Simulation summary

## CsZr$_2$As$_3$O$_{12}$ (space group No. 167)
GLLB-SC results
calculated difference between the direct and fundamental band gaps (GLLB-SC): 0.00 eV